Calculated properties

CaGaNO (Pca2₁, no. 29) by r2SCAN → unit-cell volume (Z = 4) 224.8 Å³
TaWTe₄ (Pmn2₁, no. 31) by PBEsol → unit-cell volume (Z = 2) 300.6 Å³, volume per atom 25.05 Å³
Mg2Zn2Se3S (Pc) by r2SCAN → unit-cell volume 378.0 Å³, number of formula units Z 2
SrRu2Sb2 (I4/mmm) by r2SCAN → unit-cell volume 226.9 Å³, number of atoms in the cell 10